Compound; Space group; Theory; Result
Fe2RhTi; F-43m; r2SCAN; "average volume of titanium atoms by Bader partitioning 9.2 Å3; average volume of iron atoms by Bader partitioning 12.6 Å3; average volume of rhodium atoms by Bader partitioning 18.5 Å3"
BeBr4Li2; I-42m; r²SCAN+rVV10; "average volume of lithium atoms by Bader partitioning 3.9 Å3; average volume of beryllium atoms by Bader partitioning 2.1 Å3; average volume of bromine atoms by Bader partitioning 41.8 Å3"
KNaO6V2; C2/c; r2SCAN; "average volume of potassium atoms by Bader partitioning 18.9 Å3; average volume of sodium atoms by Bader partitioning 8.3 Å3; average volume of vanadium atoms by Bader partitioning 7.7 Å3; average volume of oxygen atoms by Bader partitioning 17.7 Å3"
Cs5RbCl6; C2/m; r²SCAN+rVV10; "average volume of cesium atoms by Bader partitioning 39.7 Å3; average volume of rubidium atoms by Bader partitioning 29.9 Å3; average volume of chlorine atoms by Bader partitioning 39.7 Å3"
Ba6Si2I3Br; C2/m; r²SCAN+rVV10; "average volume of barium atoms by Bader partitioning 31.9 Å3; average volume of silicon atoms by Bader partitioning 52.2 Å3; average volume of iodine atoms by Bader partitioning 55.7 Å3; average volume of bromine atoms by Bader partitioning 42.5 Å3"
C12H14I2N2Zn; C2/c; r²SCAN+rVV10; "average volume of nitrogen atoms by Bader partitioning 12.9 Å3; average volume of hydrogen atoms by Bader partitioning 6.0 Å3; average volume of zinc atoms by Bader partitioning 13.3 Å3; average volume of carbon atoms by Bader partitioning 11.1 Å3; average volume of iodine atoms by Bader partitioning 50.6 Å3"
Rb2NaNpBr6; P21/c; r²SCAN+U; "average volume of rubidium atoms by Bader partitioning 30.0 Å3; average volume of sodium atoms by Bader partitioning 9.8 Å3; average volume of neptunium atoms by Bader partitioning 22.0 Å3; average volume of bromine atoms by Bader partitioning 44.2 Å3"
KPdPaSe3; Cmcm; r²SCAN+rVV10; "average volume of potassium atoms by Bader partitioning 20.5 Å3; average volume of palladium atoms by Bader partitioning 20.4 Å3; average volume of protactinium atoms by Bader partitioning 19.8 Å3; average volume of selenium atoms by Bader partitioning 30.9 Å3"
PtSe5V; Cmcm; r²SCAN+rVV10; "average volume of platinum atoms by Bader partitioning 17.7 Å3; average volume of vanadium atoms by Bader partitioning 9.3 Å3; average volume of selenium atoms by Bader partitioning 24.5 Å3"
Ca4Ni2Zn3; C2/m; r2SCAN; "average volume of calcium atoms by Bader partitioning 17.4 Å3; average volume of nickel atoms by Bader partitioning 24.3 Å3; average volume of zinc atoms by Bader partitioning 27.9 Å3"
AgIn4PdSr2; Amm2; r2SCAN; "average volume of strontium atoms by Bader partitioning 20.2 Å3; average volume of palladium atoms by Bader partitioning 25.1 Å3; average volume of silver atoms by Bader partitioning 25.0 Å3; average volume of indium atoms by Bader partitioning 28.3 Å3"
C11H13ClN2O5S; P-1; r²SCAN+rVV10; "average volume of carbon atoms by Bader partitioning 9.1 Å3; average volume of hydrogen atoms by Bader partitioning 6.1 Å3; average volume of oxygen atoms by Bader partitioning 16.3 Å3; average volume of nitrogen atoms by Bader partitioning 9.0 Å3; average volume of sulfur atoms by Bader partitioning 5.5 Å3; average volume of chlorine atoms by Bader partitioning 29.1 Å3"